Simulation summary

1. YCoC (P4₂/mmc): DFT (r2SCAN) largest site-resolved magnetic moment 1.38 μB, magnetisation μ0M 0.00 T, absolute value of the spin polarization at EF 0.00 %, min(E_non-FM) − EFM -66.8 meV per magnetic atom